β1-Cu3Al by r2SCAN → specific heat capacity at 300 K 0.443 J/(g K), electronic heat capacity 0.8 J/(mol K)
Ti2GeSi3 (Pmmn, no. 59) by r2SCAN → specific heat capacity at 300 K 0.527 J/(g K), electronic heat capacity 1.2 J/(mol K)
W (Im-3m) by r2SCAN → specific heat capacity at 300 K 0.131 J/(g K), electronic heat capacity 0.3 J/(mol K)
delafossite CoPdO2 (R-3m) by r2SCAN+U → specific heat capacity at 300 K 0.359 J/(g K), electronic heat capacity 0.4 J/(mol K)
Cu-Ag compound Cu7Ag (Fm-3m, no. 225) by r2SCAN → specific heat capacity at 300 K 0.357 J/(g K), electronic heat capacity 1.6 J/(mol K)
pyrochlore Lu2Ru2O7 by r2SCAN → specific heat capacity at 300 K 0.326 J/(g K), electronic heat capacity 1 J/(mol K)
niobium arsenide (NbAs) (I4_1md, no. 109) by r2SCAN → specific heat capacity at 300 K 0.277 J/(g K), electronic heat capacity 0.2 J/(mol K)
CaNiGe2 (Cmcm) by r2SCAN → specific heat capacity at 300 K 0.399 J/(g K), electronic heat capacity 1.2 J/(mol K)
YPd2Si2 (yttrium palladium silicide) (I4/mmm, no. 139) by r2SCAN → specific heat capacity at 300 K 0.330 J/(g K), electronic heat capacity 1.5 J/(mol K)
Hf3Si2 (hafnium silicide) (P4/mbm, no. 127) by r2SCAN → specific heat capacity at 300 K 0.197 J/(g K), electronic heat capacity 2.0 J/(mol K)
W2Co21B6 (tungsten cobalt boride) (Fm-3m, no. 225) by r2SCAN → specific heat capacity at 300 K 0.377 J/(g K), electronic heat capacity 17 J/(mol K)
Ti7VN8 (titanium vanadium nitride) (Fm-3m, no. 225) by r2SCAN → specific heat capacity at 300 K 0.611 J/(g K), electronic heat capacity 5 J/(mol K)
A15 V3Ir (Pm-3n) by r2SCAN → specific heat capacity at 300 K 0.270 J/(g K), electronic heat capacity 1.6 J/(mol K)
Mn2Co21B6 (manganese cobalt boride) (Fm-3m, no. 225) by r2SCAN → specific heat capacity at 300 K 0.466 J/(g K), electronic heat capacity 20 J/(mol K)
Sr-Pt-In compound SrPtIn2 (Cmcm, no. 63) by r2SCAN → specific heat capacity at 300 K 0.197 J/(g K), electronic heat capacity 1.2 J/(mol K)
La3Ta2N6 (lanthanum tantalum nitride) (I4/mmm, no. 139) by r2SCAN → specific heat capacity at 300 K 0.265 J/(g K), electronic heat capacity 1 J/(mol K)
B20 RuGe by r2SCAN → specific heat capacity at 300 K 0.271 J/(g K), electronic heat capacity 0.4 J/(mol K)
epsilon-Ag3Sn (Pmmn, no. 59) by r2SCAN → specific heat capacity at 300 K 0.237 J/(g K), electronic heat capacity 0.8 J/(mol K)
LaRu2Ge2 (lanthanum ruthenium germanide) (I4/mmm, no. 139) by r2SCAN → specific heat capacity at 300 K 0.246 J/(g K), electronic heat capacity 1.5 J/(mol K)
ZrMoP (P-62m) by r2SCAN → specific heat capacity at 300 K 0.313 J/(g K), electronic heat capacity 0.9 J/(mol K)
La-Al compound LaAl4 (I4/mmm, no. 139) by r2SCAN → specific heat capacity at 300 K 0.476 J/(g K), electronic heat capacity 1.5 J/(mol K)